Crystal	Space group	Theory	Result
trigonal SnHfScC	P3̄m1	r²SCAN	nearest neighbours (Sc–C) 2.28 Å; nearest neighbours (Hf–C) 2.29 Å; nearest neighbours (Hf–Sn) 3.07 Å
triclinic Sn₂MnPbCl₈	P1̄	r2SCAN+U+rVV10	nearest neighbours (Mn–Cl) 2.53 Å; nearest neighbours (Sn–Cl) 2.62 Å; nearest neighbours (Pb–Cl) 2.88 Å
NbCoAu	I4mm	r²SCAN	nearest neighbours (Nb–Co) 2.62 Å; nearest neighbours (Nb–Au) 2.72 Å
trigonal Al₂TaTi₃	P3̄m1	r²SCAN	nearest neighbours (Ti–Al) 2.64 Å; nearest neighbours (Ti–Ta) 2.74 Å
CaC18	P-62m	r2SCAN+rVV10	nearest neighbours (C–C) 1.42 Å; nearest neighbours (Ca–C) 2.67 Å
monoclinic TlBr₅	Cm	r2SCAN+rVV10	nearest neighbours (Br–Br) 2.36 Å; nearest neighbours (Tl–Br) 3.29 Å
Na2BaPuBr8	P2/m	r2SCAN+rVV10	nearest neighbours (Pu–Br) 2.75 Å; nearest neighbours (Na–Br) 2.85 Å; nearest neighbours (Ba–Br) 3.08 Å
rhombohedral Ni₄CaO₈	R3̄m	r2SCAN+U	nearest neighbours (Ni–O) 1.87 Å; nearest neighbours (Ca–O) 2.36 Å